Simulation summary

Ti2SbN [P63/mmc]
functional: r2SCAN
reflectance at a wavelength of 450 nm: 57 %
reflectance at a wavelength of 550 nm: 50 %
reflectance at a wavelength of 633 nm: 57 %
reflectance at a wavelength of 650 nm: 58 %

PaPu2Zn6 [R-3m]
functional: r2SCAN
volume: 18.6 Å³ per atom

TlPbNpCl6 [P-31c]
functional: HSE06
theoretical band-gap energy: 3.68 eV

Ru5NiPt2 [C2/m]
functional: r2SCAN
density ρ: 14.49 g/cm^3
average nearest-neighbor distance: 2.664 Å
a-axis lattice constant: 9.338 Å
length of lattice vector b: 5.337 Å
length of lattice vector c: 4.681 Å
lattice parameter β (conventional cell): 110.3 deg

Bi6TeO12 [R-3], negative charge carriers (e⁻)
functional: HSE06 + spin-orbit coupling
highest power factor normalised by the relaxation time at 300 K: 16 ×10¹⁰ W/(m K² s)
highest power factor normalised by the relaxation time at 600 K: 26 ×10¹⁰ W/(m K² s)
highest power factor normalised by the relaxation time at 900 K: 31 ×10¹⁰ W/(m K² s)

dichromium triselenide [P-31c]
functional: r2SCAN
compression modulus: 62 GPa

Ac3Zn2MnO9 [P-3m1]
functional: HSE06
theoretical single-spin-channel band gap: 3.23 eV

Fd-3m NdMg2(110) on P6/mmm TaB2(10-11)
functional: r2SCAN+rVV10
work of separation W_sep: 2.71 J/m²
minimum atom–atom distance between film and substrate: 2.45 Å
contact potential difference V_CPD: -1.23 eV

Mg2Zr2Al [I4/mmm]
functional: PBEsol
remark: without LO-TO splitting
highest Γ-point phonon frequency: 315 cm⁻¹

Sc3IrO6 [R-3], T = 600 K
functional: r2SCAN
upper cut-off frequency enclosing 50% of the integrated spectral thermal conductivity κ(ω) for 100 nm grains: 80 cm⁻¹
upper cut-off frequency enclosing 90% of the integrated spectral thermal conductivity κ(ω) for 100 nm grains: 268 cm⁻¹

VSiO3 [C2/c]
functional: r2SCAN
maximum local moment m_max: 2.21 Bohr magnetons
magnetisation μ0M: 0.00 T
energy change from FM to the most stable non-FM ordering: -195 meV per magnetic atom

Be2Zn3S5 [R3m]
functional: HSE06
theoretical band-gap energy: 3.88 eV

Na2HfSnSe4 [P2/m]
functional: r2SCAN+rVV10
DOS(EF): 0.035 per eV per atom

BaAs2O6 [P-31m], at 300 K
functional: r2SCAN
a-axis κph within one 100 nm crystallite: 10 W m-1 K-1
lattice thermal conductivity along the b axis within a single 100 nm grain: 10 W m-1 K-1
grain-interior phonon thermal conductivity parallel to c at 100 nm grain size: 3.2 W m-1 K-1

Na2RuTeO6 [R3]
functional: r2SCAN
convex hull distance ΔE_hull: 0.0 meV per atom
cohesive energy Ec: 4.24 eV per atom
density ρ: 4.88 g/cm^3
DFT+SOC formation energy: -1.452 eV per atom

LaYZn2As2O2 [P4mm]
functional: r2SCAN + spin-orbit coupling
remark: The undoped crystal's own electrons and holes change the coefficient by 10 μV/K or more up to 10¹⁸ per cm³ at 900 K, and the second set's often at heavier doping and lower temperature too. Those values hang on the gap, and on giving electrons and holes the same relaxation time. r2SCAN usually makes a gap too narrow. HSE06 gives these bands a gap of 1.49 eV
intrinsic S at 600 K: -264 uV/K
intrinsic S at 900 K: -153 uV/K

C8H8BrN3O2S [P-1]
functional: r2SCAN+rVV10
mean Bader basin volume V_Bader of C: 9.2 Å³
mean Bader basin volume V_Bader of H: 4.1 Å³
mean Bader basin volume V_Bader of O: 16.8 Å³
mean Bader basin volume V_Bader of N: 13.2 Å³
mean Bader basin volume V_Bader of S: 31.1 Å³
mean Bader basin volume V_Bader of Br: 35.8 Å³

SrCo4O8 [C2/m], at 600 K
functional: r2SCAN+U
a-axis κph within one 100 nm crystallite: 13 W m-1 K-1
lattice thermal conductivity along the b axis within a single 100 nm grain: 14 W m-1 K-1
grain-interior phonon thermal conductivity parallel to c at 100 nm grain size: 4.2 W m-1 K-1

La2HfFe9 [R-3m]
functional: r2SCAN + spin-orbit coupling
La orbital magnetic moment (spin quantization axis along c): -0.014 Bohr magnetons

ThSiS [I4/mmm]
functional: r2SCAN + spin-orbit coupling
remark: The undoped crystal's own electrons and holes change the coefficient by 10 μV/K or more up to 10²¹ per cm³ at 300 K, up to 10²¹ at 600 K and up to 10²¹ at 900 K, and the second set's often at heavier doping and lower temperature too. Those values hang on the overlap, and on giving electrons and holes the same relaxation time. r2SCAN can close a real gap. HSE06 gives these bands no gap
intrinsic S at 300 K: 51 uV/K
intrinsic S at 600 K: 61 uV/K
intrinsic S at 900 K: 46 uV/K

α-phosphorus(V) nitride [C2/c], negative charge carriers (e⁻)
functional: HSE06 + spin-orbit coupling
Seebeck coefficient (1e+18 cm⁻³ doping, 600 K): -686 uV/K
Seebeck coefficient (1e+19 cm⁻³ doping, 600 K): -488 uV/K
Seebeck coefficient (1e+20 cm⁻³ doping, 600 K): -291 uV/K

AsSBr [P21/m], 2D sheet, 2-layer stack
functional: r2SCAN+D3(BJ)-ATM
cleavage energy: 0.19 J/m²

Sr3Ni6As4P2 [Immm]
functional: r2SCAN
perceptual lightness L*: 73
a*: 0.00
b* (CIELAB color): 12
chroma (C*ab): 12

MoMnAlC [P-3m1]
functional: r2SCAN
largest on-site spin moment (sphere-integrated): 2.37 Bohr magnetons